VO₂ (I4/m)
functional: r2SCAN+U
me*: 3.80 m0

Ta (Im-3m), Ca in dilute solid solution
functional: DFT (r2SCAN)
remark: it replaces Ta
heat of solution ΔH_sol from the pure element: 3.31 eV
solution energy at the solubility limit: 3.31 eV
volume change: 8.5 Å³ per solute atom
strongest impurity–vacancy binding energy (vacancy on a neighbouring site): 0.99 eV

SrMg₃Ga (10-1) (P2₁/m), Sr termination above Mg
functional: DFT (r2SCAN)
outward displacement of the outermost Sr atoms relative to the slab centre: -0.26 Å

Ni₂V₂O₇ (C2/m)
functional: r2SCAN+U
nickel phonon band centre: 190 cm-1
vanadium phonon band centre: 397 cm-1
oxygen phonon band centre: 429 cm-1